Simulation summary

[DFT (PBEsol)] GdVO4 [I41/amd], Si substituting for O, 12.5% Si: c lattice constant = 6.731 Å, relative change in volume per atom = 5.862 %
[DFT (PBEsol)] D019 Fe3Ga, -0.8% biaxial strain in the (10-10) plane: c lattice constant = 4.079 Å, ρ = 8.611 g/cm³, average distance from each atom to its closest neighbor = 2.457 Å, minimum distance from Fe to its nearest neighbors = 2.425 Å, longest Fe bond length in the first coordination shell = 2.659 Å, strain perpendicular to the (10-10) plane = 0.672 %